Simulation summary

a-Al2O3/Ba3W interface by r2SCAN with HSE06 band edges (remark: a learned potential made the glass; doubtful) → p-type Schottky barrier 5.064 eV
a-ZrO2/largely disordered BeHf interface, with 4.5 O/nm² at the interface by r2SCAN with HSE06 band edges (remark: a learned potential made the glass; doubtful) → p-type Schottky barrier 4.329 eV
amorphous Hf0.5Y0.5O1.07N0.46 on GaN by r2SCAN with hybrid band edges (remark: a learned potential made the glass) → valence-band offset (GaN minus Hf0.5Y0.5O1.07N0.46) -0.277 eV
a-PTaO5/4H-SiC interface by r2SCAN with hybrid band edges (remark: a learned potential made the glass) → valence-band offset (4H-SiC minus PTaO5) 1.80 eV
a-Al2O3/crystalline OsW interface, with 7 O/nm² at the interface by r2SCAN with HSE06 band edges (remark: a learned potential made the glass; doubtful) → p-type Schottky barrier 3.147 eV
a-HfO2/crystalline ZrAlC2 interface by r2SCAN with HSE06 band edges (remark: a learned potential made the glass; doubtful) → p-type Schottky barrier 4.436 eV
a-ZrO2/largely disordered Lu3Ag interface, with 7 O/nm² at the interface by r2SCAN with HSE06 band edges (remark: a learned potential made the glass; doubtful) → p-type Schottky barrier 4.449 eV
a-ZrO2/crystalline Nb3TiN4 interface, with 7 O/nm² at the interface by r2SCAN with HSE06 band edges (remark: a learned potential made the glass; doubtful) → p-type Schottky barrier 2.764 eV